DFT results

formula & space group & method & result \\
\hline
Co2P-type MnFeP & - & r²SCAN & unit cell volume (Z = 4) 139.0 Å³; volume per atom 11.58 Å³ \\
MgZnAl2As2Te2 & Pmc21 & r²SCAN & unit cell volume 425.1 Å³; number of formula units Z 2 \\
MgZnPt3Si & R3m, no. 160 & HSE & unit cell volume (hexagonal axes, 18 atoms) 282.4 Å³; volume per atom 15.69 Å³ \\
Mg2CdZnTe4 & P-4m2, no. 115 & r²SCAN & unit cell volume (8 atoms) 262.5 Å³ \\
Ni3Cu & I4/mmm, no. 139 & EAM (force field) & unit cell volume (16 atoms) 178.0 Å³; volume per atom 11.12 Å³ \\
Cu2CdSnTe2S2 & Fmm2, no. 42 & HISS & unit cell volume 814.4 Å³; number of atoms in the cell 32; volume per atom 25.45 Å³ \\
SrMg5In6 & Cmmm, no. 65 & r²SCAN & unit cell volume (24 atoms) 585.6 Å³ \\
AgGa2Ge & P4/mmm & PET-OMAD-S (machine-learned potential) & unit cell volume (4 atoms) 70.28 Å³ \\